Cu1 Ge1 Se3 (C2/m) was studied in r2SCAN+rVV10, where its calculated band-gap energy equals 0.00 eV.
Within r2SCAN+rVV10, Cs2 Hf1 O3 (Cmcm) is found to have a calculated band-gap energy of 4.54 eV.